Calculated properties

At the HSE06 level, C10H7ClN4O7 in P-1, #2 shows a calculated band gap of 3.72 eV. According to r2SCAN, ZnPbP2 in I-42d, #122 (+2% biaxial strain in the (001) plane) has a lattice constant a of 5.854 Å, a lattice constant c of 11.37 Å, a density of 5.704 g/cm³, a mean distance to the nearest neighbour of 2.457 Å, a shortest distance from Pb to its first shell of neighbours of 2.635 Å and a longest distance from Pb to its first shell of neighbours of 2.635 Å. According to r2SCAN, Ni3InN in Pm-3m, #221 has a superconducting temperature at other mu star (0.10) of 0.00 K and a superconducting temperature at other mu star (0.16) of 0.00 K. At the r2SCAN level, La3Au4Si2 in C2/m, #12 shows a states at the Fermi level per eV per atom of its element (La 5d) of 0.49, a states at the Fermi level per eV per atom of its element (La 4f) of 0.063, a states at the Fermi level per eV per atom of its element (Au 5d) of 0.037 and a states at the Fermi level per eV per atom of its element (Si 3p) of 0.19. At the WC level, TaPd6Bi in P4/mmm shows a calculated band gap of 0.00 eV. At the r2SCAN level, the (11-1) surface of Mg2ZrO4 in C2/m, #12 (top layer O, then O and Mg) shows a surface energy of 1.04 J/m². According to HISS, In7AlAs5Sb3 in Pm, #6 has a calculated widest gap near the Fermi level of 0.514 eV and a calculated gap between filled and empty levels of 0.514 eV. At the r2SCAN level, HfRh4Si2 in Pnma shows a field gradient Vzz (Hf) of 11.8 ×10²¹ V/m², a field gradient's asymmetry (Hf) of 0.55, a quadrupole coupling size (Hf) of 960 MHz and a highest NQR line (Hf) of 199 MHz. At the r2SCAN+rVV10 level, TaSi2(0001) (P6_422) on BaCu2S2(001) (Pnma) (remark: this method failed a lab check: work of separation) shows a work of separation of 2.26 J/m². At the r2SCAN level, Sr2Si5N8 in Pmn21 shows a shear modulus of 97 GPa and a Young's modulus of 245 GPa. At the r2SCAN level, Tl2BaZnF6 in R-3, #148 shows a hole mass (in the ab plane) of 7.3 m_e and a hole mass (along c) of 2.3 m_e. At the r2SCAN level, Ir2HfGa in I4/mmm, #139 shows a states at Fermi level with spin-orbit coupling of 0.22 per eV per atom. At the r2SCAN level, VPd3Pt4 in I4/mmm shows a plasma frequency of 3.58 eV, a rms Fermi velocity of 2.38 ×10⁵ m/s, a resistivity times mean free path of 10.8 ×10⁻¹⁶ Ω m², a lowest plasma frequency of 2.60 eV, a highest plasma frequency of 3.99 eV and a resistivity times mean free path along best axis of 9.21 ×10⁻¹⁶ Ω m². According to r2SCAN+rVV10, CsTmCoS3 in Cmcm, #63 has a rms displacement along one axis at 0 K (Cs) of 0.048 Å, a rms displacement along one axis at 0 K (Tm) of 0.035 Å, a rms displacement along one axis at 0 K (Co) of 0.047 Å and a rms displacement along one axis at 0 K (S) of 0.052 Å. According to PBEsol, K2AgIrCl6 in P-3m1, #164 (-0.5% uniaxial strain along [1-100]) (remark: without LO-TO splitting) has a highest zone-center phonon frequency of 323 cm⁻¹. At the r2SCAN level, the (20-21) surface of NiAs-type ScTe shows a surface energy of 0.74 J/m². According to r2SCAN+rVV10, Tl3NbSe4 in I-43m, #217 has an energy above hull of 0.0 meV/atom, a cohesive energy of 3.76 eV/atom, a density of 6.99 g/cm³ and a formation energy with spin-orbit coupling of -0.624 eV/atom. According to r2SCAN, MnAl2 in I4_1/amd, #141 (remark: metallic, and in good metals electrons carry most of the heat) has a bulk over shear modulus of 1.29, a longitudinal sound speed of 6.76 km/s, a transverse sound speed of 4.17 km/s, a mean sound speed of 4.60 km/s, a Debye temperature of 566 K and a minimum lattice thermal conductivity of 1.4 W/(m K). At the r2SCAN level, K4IrO4 in C2/m, #12 shows an elastic constant (C44) of 19.0 GPa, an elastic constant (C55) of 19.9 GPa, an elastic constant (C66) of 8.9 GPa, an elastic constant (C15) of 8.7 GPa, an elastic constant (C25) of 5.6 GPa and an elastic constant (C35) of 14.7 GPa. At the r2SCAN level, Sr6GaRu2O12 in C2/m shows a mean Bader charge (Sr) of 1.60 e, a mean Bader charge (Ga) of 2.00 e, a mean Bader charge (Ru) of 1.96 e and a mean Bader charge (O) of -1.29 e. At the PBEsol+DMFT level, Mn2CoS2O4 in Cm, #8 shows a largest lasting moment of a d shell in the paramagnet of 3.038 μB and a largest instantaneous moment of a d shell of 3.252 μB. According to HSE06, Ag4PbCl6 in Cm, #8 has a calculated least direct gap of 2.79 eV, a calculated band gap with spin-orbit coupling of 2.53 eV and a calculated least direct gap with spin-orbit coupling of 2.54 eV. At the r2SCAN level, Ba3Ag2Si4 in C2/m shows an electrons per atom (filled shells, Ba 5p) of 6.0, a band centre from the Fermi level (filled shells, Ba 5p) of -13.64 eV, an electrons per atom (filled shells, Ag 4d) of 9.8, a band centre from the Fermi level (filled shells, Ag 4d) of -5.13 eV, an electrons per atom (filled shells, Si 3p) of 3.5 and a band centre from the Fermi level (filled shells, Si 3p) of -2.30 eV. According to r2SCAN, electron self-trapping in BaV2TeO8 in P2_1/c, #14 has a trapping energy of 1.21 eV, a level below conduction band of 2.27 eV, a distortion energy of 1.06 eV and a hopping barrier of 0.38 eV.